First-principles data

Q: What does r2SCAN+U+rVV10 shifted to the HSE06 gap give for CsCuMnBr₆ [P1, #1]?
A: The theoretical offset of the absorption onset above the band gap is 0.08 eV, the photon energy hν at the 10 per micron onset of direct absorption is 1.49 eV, the coefficient of direct absorption for 589 nm light is 21 per μm and the ideal solar cell efficiency for a 0.5 μm thick absorber with direct absorption only is 31.0 %.

Task: estimate the r2SCAN with HSE06 band edges result for a substitutional nitrogen impurity at the oxygen site (NO) in lutetium pyrogermanate [P1̄, #2] (2i site at (0.04, 0.9, 0.64), under the growth conditions most favorable for the defect).
Answer: energy of formation for net charge 0 with the electron chemical potential at the VBM 3.39 eV and energy of formation for net charge -1 with the electron chemical potential at the VBM 5.53 eV